compound & space group & functional & remark & result \\
\hline
alpha-MoO3 & Pnma & DFT-HSE06 & it relaxed far from the starting structure & conventional cell volume (16 atoms) 234.2 Å³ \\
C3GeSiSn5 & Cm & PET-MAD-S 1.6 (machine-learned potential) & - & conventional cell volume (Z = 2) 399.6 Å³ \\
Hf2S2Se4Zr & Cm & PBE+D3(BJ) & - & conventional cell volume 421.6 Å³; number of atoms in the cell 18; volume per atom 23.42 Å³ \\
O2Pa2S2Se & R-3m & r²SCAN+rVV10 & - & conventional cell volume (hexagonal axes, Z = 3) 408.2 Å³; volume per atom 19.44 Å³ \\
GaMgS4Y & Imma & DFT-r2SCAN & - & conventional cell volume (28 atoms) 606.2 Å³ \\
As2BeK4 & R-3m & r²SCAN+rVV10 & - & conventional cell volume (hexagonal axes, 21 atoms) 705.8 Å³; volume per atom 33.61 Å³ \\
Au4Mn2Pd3 & C2/m & DFT-r2SCAN & - & conventional cell volume 288.9 Å³; number of atoms in the cell 18 \\
AlNiRu2 & Fm-3m & optPBE-vdW & - & conventional cell volume (Z = 4) 210.0 Å³ \\